Calculated properties

Task: estimate the DFT-HSE06 result for Ga3NaN3H (P3m1).
Answer: E_f -0.43 eV per atom

Q: What does r2SCAN+U give for VMgO2 (I4_1/amd)?
A: The E_f is -2.58 eV per atom.

Task: estimate the r2SCAN+U result for Cr2MnCuO6 (R3).
Answer: E_f -1.88 eV per atom

Task: estimate the DFT (LDA) result for ZnMg3O4 (Pm) (remark: doubtful: it includes the strain energy of another functional's geometry).
Answer: E_f -2.62 eV per atom

Q: What does BLYP give for Ag2SrSe2 (I4/mmm)?
A: The E_f is -0.90 eV per atom.

Task: estimate the MS-PBEl result for Ir3CoSb4Se4 (R3).
Answer: E_f -0.39 eV per atom

Task: estimate the DFT-r2SCAN result for Ni2Co6FeY3 (R-3m).
Answer: E_f -0.13 eV per atom

Task: estimate the rev-vdW-DF2 result for Sn2RbBr5 (I4/mcm).
Answer: E_f -1.09 eV per atom

Q: What does DFT-r2SCAN give for Fe5N (C2/c)?
A: The E_f is -0.03 eV per atom.

Task: estimate the DFT-r2SCAN result for CuAgSr2F8 (P-1).
Answer: E_f -2.90 eV per atom

Task: estimate the DFT-r2SCAN result for PaCeN2 (R-3m).
Answer: E_f -1.79 eV per atom

Q: What does r2SCAN+rVV10 give for K3Na3SnI8 (R-3m)?
A: The E_f is -1.36 eV per atom.

Q: What does DFT-HSE06 give for an atomically thin sheet of Mo2STe3 (C2/m) (1L) (remark: doubtful: it includes the strain energy of another functional's geometry)?
A: The E_f is -0.46 eV per atom.

Task: estimate the DFT-r2SCAN result for SrPdSb (P-6m2).
Answer: E_f -1.02 eV per atom

Task: estimate the DFT-r2SCAN result for SrGeTeO6 (P-31c).
Answer: E_f -1.97 eV per atom

Q: What does r2SCAN+rVV10 give for a random substitutional alloy of PbxMg1−xS (x = 0.491) (Fm-3m)?
A: The E_f is -1.11 eV per atom.

Q: What does DFT-r2SCAN give for Zn2MgSr3 (P4/mmm)?
A: The E_f is -0.12 eV per atom.

Task: estimate the DFT-r2SCAN result for Co2CaSi (R-3m).
Answer: E_f -0.32 eV per atom

Q: What does r2SCAN+rVV10 give for YbCsGeTe3 (Cmcm)?
A: The E_f is -1.02 eV per atom.

Q: What does r2SCAN+rVV10 give for ZnY6Sb2 (P-62m)?
A: The E_f is -0.76 eV per atom.

Q: What does DFT-r2SCAN give for CrSr3N4 (Pbca)?
A: The E_f is -1.08 eV per atom.

Q: What does DFT-HSE06 give for Au2IrMg3 (P4/mmm)?
A: The E_f is -0.53 eV per atom.

Task: estimate the optB88-vdW result for Zn4Mg2S2Te3Se (C2) (remark: doubtful: it includes the strain energy of another functional's geometry).
Answer: E_f -0.83 eV per atom

Q: What does OFR2 give for VMoWS4 (Cm) (remark: not the ground state; doubtful: it includes the strain energy of another functional's geometry)?
A: The E_f is -0.84 eV per atom.

Task: estimate the DFT-r2SCAN result for NbURbO6 (Imma).
Answer: E_f -2.97 eV per atom

Q: What does PBEsol+D3(BJ) give for Sr2BaO3 (P-3m1) (remark: doubtful: it includes the strain energy of another functional's geometry)?
A: The E_f is -2.83 eV per atom.

Task: estimate the DFT-PBEsol result for Ga2ScSr (Amm2).
Answer: E_f -0.40 eV per atom

Q: What does HSE06+D3 give for V4O7 (P-1)?
A: The E_f is -2.63 eV per atom.
Experiment gives V4O7 (P-1) a formation enthalpy of -635 kcal/mol, or -2.5 eV/atom (298 K).

Q: What does DFT-r2SCAN give for Ca3CrN3 (Cmcm) (remark: doubtful: it includes the strain energy of another functional's geometry)?
A: The E_f is -1.07 eV per atom.

Task: estimate the DFT-r2SCAN result for Y5ScAs6 (C2/m).
Answer: E_f -1.76 eV per atom

Task: estimate the r2SCAN+U result for A-site-ordered perovskite Cr4Cu3YO12.
Answer: E_f -1.98 eV per atom

Task: estimate the r2SCAN+rVV10 result for CoLa6Te2 (P-62m).
Answer: E_f -0.81 eV per atom